{"compound": "Pa3Ni4Si4", "space_group": "Immm", "method": "r2SCAN", "mean Bader basin volume (Pa) [Å³]": 20.3, "mean Bader basin volume (Ni) [Å³]": 14.3, "mean Bader basin volume (Si) [Å³]": 15.4}
{"compound": "monoclinic Br6K2Rb3Tl", "space_group": "#12", "method": "r2SCAN+rVV10", "mean Bader basin volume (Rb) [Å³]": 29.3, "mean Bader basin volume (K) [Å³]": 22.3, "mean Bader basin volume (Tl) [Å³]": 33.8, "mean Bader basin volume (Br) [Å³]": 47.0}
{"compound": "Ca5Ir3O12", "space_group": "P-62m", "method": "r2SCAN", "mean Bader basin volume (Ca) [Å³]": 11.3, "mean Bader basin volume (Ir) [Å³]": 12.4, "mean Bader basin volume (O) [Å³]": 12.6}
{"compound": "hexagonal AgLuSn", "space_group": "#186", "method": "r2SCAN", "mean Bader basin volume (Lu) [Å³]": 16.4, "mean Bader basin volume (Ag) [Å³]": 23.3, "mean Bader basin volume (Sn) [Å³]": 28.6}